DFT results

Q: What does PBE give for MoSiO4 (Cmmm)?
A: The net moment per formula unit is 0.00 μB.

Task: estimate the r2SCAN+D4 result for hexagonal WS2 (tungsten sulfide) (P-6m2).
Answer: total magnetic moment per formula unit 0.00 μB

Task: estimate the r2SCANh result for Ag8MgZn15B8O32 (I-4).
Answer: net magnetic moment 0.00 μB per formula unit

Q: What does r2SCAN give for cubic BaThO3?
A: The magnetic moment is 0.00 μB per formula unit.

Q: What does r2SCAN give for monoclinic MgMnBi intermetallic (P21/m)?
A: The net moment per formula unit is 0.00 μB.

Task: estimate the r2SCAN+U result for monoclinic Mn3FeRe3F21 (manganese iron rhenium fluoride) (Cc).
Answer: magnetic moment per formula unit 0.00 μB

Task: estimate the r2SCAN result for rhombohedral CoTcO3 (cobalt technetium oxide) (R32) (remark: the magnetic order is undecided).
Answer: total magnetic moment 0.00 μB/formula unit

Task: estimate the optB86b-vdW result for tetragonal NaReO4 (sodium rhenium oxide) (I41/amd).
Answer: magnetic moment 0.00 μB/formula unit